Computed values

PdV₂N (space group R3m, No. 160) | DFT (r2SCAN) | unscreened free-carrier plasma energy ħω_p 3.81 eV | lowest of the three principal unscreened plasma energies 3.01 eV | lowest plasmon energy 11.93 eV | localized surface plasmon resonance quality factor −ε1/ε2 at 633 nm 0.18 | solar absorptance αs (opaque) 35 % | fraction of daylight transmitted by a 10-nm-thick film 15 %
MnMgSe₂ (space group P-4m2, No. 115), (001) in-plane biaxial strain of +2%, no out-of-plane cell relaxation | TASK | net magnetic moment μ 1.25 μB per atom
Ag₃Se₂ (space group C2/m, No. 12) | DFT (r2SCAN) | interband imaginary permittivity ε″ at 0.5 eV 44 | interband imaginary permittivity ε″ at 0.75 eV 29 | interband imaginary permittivity ε″ at 1 eV 11 | interband imaginary permittivity ε″ at 1.25 eV 6.2 | interband imaginary permittivity ε″ at 1.5 eV 5.7 | interband imaginary permittivity ε″ at 2 eV 7.0
AuPdY₂ (space group P4/mmm, No. 123) | DFT (r2SCAN) | DOS at the Fermi level (SOC included) 0.68 per eV per atom
Sr6CaSn(BO3)6 (space group R-3), holes | r2SCAN with spin–orbit coupling (remark: The holes are so heavy that they may hop rather than move in bands, which the calculation assumes) | Seebeck coefficient at 900 K and a carrier concentration of 1e+18 cm⁻³ 871 μV K⁻¹ | Seebeck coefficient at 900 K and a carrier concentration of 1e+19 cm⁻³ 673 μV K⁻¹ | Seebeck coefficient at 900 K and a carrier concentration of 1e+20 cm⁻³ 474 μV K⁻¹ | Seebeck coefficient at 900 K and a carrier concentration of 1e+21 cm⁻³ 275 μV K⁻¹
ordered AlTe₀.₅Se₀.₅ (space group P-3m1, No. 164) | vdW-DF-cx | enthalpy of formation -0.53 eV atom⁻¹
CuPtNi (space group Imm2, No. 44) | DFT (r2SCAN) | principal EFG component Vzz at the Ni site 2.28 ×10²¹ V/m² | magnitude of the Ni quadrupole coupling constant 8.94 MHz | highest pure quadrupole resonance frequency of nickel 5.02 MHz | principal EFG component Vzz at the Cu site 0.74 ×10²¹ V/m² | Cu quadrupolar asymmetry parameter ηQ 0.14
MnNbTi₃ (space group C2/m, No. 12) | DFT (r2SCAN) | elastic modulus c46 -6.6 GPa